Simulation summary

compound & symmetry & experiment & theory & result \\
\hline
AlB$_{2}$P$_{3}$ & Imm2, orthorhombic & - & PET-OMAD-S (machine-learned potential) & average linear thermal expansion coefficient at 300 K 4.793 10⁻⁶/K; Grüneisen constant γ at 300 K 0.898; heat capacity at 300 K under constant pressure 103.80 J/(mol K); standard entropy at 298.15 K 84.18 J/(mol K) \\
Ca3SiO & Pnma & - & self-consistent phonons (a learned potential corrected by r²SCAN, on DFT's structure as the potential relaxed it when warm) & dynamical stabilization temperature (SCPH, r2SCAN-corrected potential) 0.0 K; static frequency of the softest cell-doubling mode at 300 K (SCPH, r2SCAN-corrected potential) 20 cm^-1; static SCPH frequency of the lowest zone-center optical mode at 300 K using an r2SCAN-corrected MLIP 13 cm^-1; static frequency of the softest supercell mode at 300 K from SCPH with an r2SCAN-corrected MLIP 13 cm^-1; vibrational entropy at 300 K from SCPH with an r2SCAN-corrected machine-learning potential 138.0 J/(mol K); SCPH phonon free energy at 300 K using a machine-learned potential corrected to r2SCAN -0.2 meV atom⁻¹ \\
wurtzite indium arsenide (InAs) & - & InAs (F-43m): linear thermal expansion coefficient = 5.2 10⁻⁶/K (300 K), Grüneisen parameter = 0.54 (298 K); InAs (cubic, F-43m): heat capacity = 48 J/(mol K) (273 K); InAs (zincblende, F-43m): linear thermal expansion coefficient = 4.5 10⁻⁶/K (300 K), linear thermal expansion coefficient = 4.52 10⁻⁶/K (300 K) & DFT-PBEsol & softest optical mode frequency at q = 0 (negative if unstable) 36.56 cm^-1; average linear thermal expansion coefficient at 300 K 4.775 10⁻⁶/K; linear thermal expansion coefficient perpendicular to the c axis at 300 K 4.550 10⁻⁶/K; α$_{c}$ at 300 K 5.224 10⁻⁶/K; Grüneisen constant γ at 300 K 0.568; heat capacity at 300 K under constant pressure 47.68 J/(mol K) \\
otavite (CdCO3) & R-3c & linear thermal expansion coefficient = -2.13 10⁻⁶/K (along a), heat capacity = 82.39 J/(mol K) (G0_2 (calcite type), 298.15 K), standard entropy = 105 J/(mol K) (298 K) & DFT-PBEsol & softest optical mode frequency at q = 0 (negative if unstable) 89.05 cm^-1; average linear thermal expansion coefficient at 300 K 8.248 10⁻⁶/K; Grüneisen constant γ at 300 K 1.010; heat capacity at 300 K under constant pressure 81.85 J/(mol K); standard entropy at 298.15 K 98.00 J/(mol K) \\